{"compound": "ordered CdTe0.5S0.5", "space_group": "P-4m2, No. 115", "method": "r2SCAN+rVV10", "G [GPa]": 14, "E [GPa]": 39}
{"compound": "VNi2P3", "space_group": "Pmc21", "method": "DFT-r2SCAN", "G [GPa]": 93.5, "E [GPa]": 238, "Poisson's ratio": 0.27, "mass per unit volume [g cm⁻³]": 5.94, "bulk modulus [GPa]": 175, "elastic anisotropy index Aᵁ": 0.15}
{"compound": "samarium iodate", "space_group": "P21/c, No. 14", "method": "DFT-r2SCAN", "G [GPa]": 20.0, "E [GPa]": 49.9, "Poisson's ratio": 0.25, "mass per unit volume [g cm⁻³]": 5.44, "bulk modulus [GPa]": 31.5, "elastic anisotropy index Aᵁ": 0.79, "lab value": "Sm(IO3)3 (phase not stated): density 5.58 g/cm³ (calculated X-ray density)"}
{"compound": "Dy2CuGe4O12", "space_group": "P-1, No. 2", "method": "DFT-r2SCAN", "G [GPa]": 44.2, "E [GPa]": 116, "Poisson's ratio": 0.31, "mass per unit volume [g cm⁻³]": 5.78, "bulk modulus [GPa]": 94.2, "elastic anisotropy index Aᵁ": 1.1}